First-principles data

r2SCAN predicts that CaHf2ZrN4 (Imma) has a wavelength of the reflectance dip of 480 nm and a reflectance at the dip minimum of 4 %. r2SCAN gives tetragonal Zr$_6$TiIn (P4/mmm) a mean Bader effective charge Q$_B$ of Zr of 0.21 e, a mean Bader effective charge Q$_B$ of Ti of 0.21 e and a mean Bader effective charge Q$_B$ of In of -1.48 e. r²SCAN+rVV10 predicts that amorphous Zr42Te58 oxide (remark: a learned potential made the glass) has a density ρ of 5.26 g/cm3. r2SCAN predicts that monoclinic Ca$_3$Ag$_2$F$_8$ (P2/m) has a m$_e$* of 1.10 m_e. r2SCAN predicts that the (01$\bar{1}$2) Chevrel-phase HgMo$_6$S$_8$ surface (terminated by S over S and Mo) has a direction-averaged surface stress (tensile positive) of 0.0 N/m. HSE06 predicts that Bi6OsO12 (R-3) has a largest absolute integrated magnetization in any Os atomic sphere of 0.89 μ_B. r2SCAN predicts that Ba2MgIn3 (Cm) has a heat of formation of -0.54 eV/atom. r²SCAN shifted to the HSE06 gap predicts that triclinic LaAg(SeO$_4$)$_2$ (P$\bar{1}$) has a direct optical absorption onset E$_{onset}$ at 1 μm⁻¹ of 4.93 eV, a calculated onset–gap separation (E$_{onset}$ − E$_{gap}$) of 0.65 eV, a direct optical absorption onset E$_{onset}$ at 10 μm⁻¹ of 6.20 eV, a direct absorption coefficient at 589 nm of 0.00 per μm and an ideal solar cell efficiency η (thickness L = 0.5 μm, direct absorption) of 0.0 %. r2SCAN predicts that orthorhombic BaScAgS$_2$Se (Cmcm) has a direction-averaged optical dielectric constant of 6.822 and a directionally averaged long-wavelength refractive index of 2.612. r²SCAN+U gives orthorhombic Ca$_2$Mn$_2$O$_5$ (Pbam) a density ρ of 4.35 g/cm3 and an energy relative to competing phases of 33 meV atom⁻¹. r2SCAN gives Ba2Pd4SnSb3 (P-4m2) a calculated band-gap energy of 0.00 eV. AM05 predicts that InN (F-43m) (+1.6% biaxial strain in the (001) plane, other dimensions held) has a lowest optical phonon frequency at Γ (imaginary shown as negative) of 415.4 cm⁻¹.